Calculated properties

Ca2SrSi6 (space group C2/m, No. 12) by r2SCAN meta-GGA (remark: metallic, and in good metals electrons carry most of the heat) → bulk over shear modulus 1.63, longitudinal sound speed 6.42 km/s, transverse sound speed 3.72 km/s, mean sound speed 4.13 km/s, Debye temperature 438 K, minimum lattice thermal conductivity 0.98 W/(m K)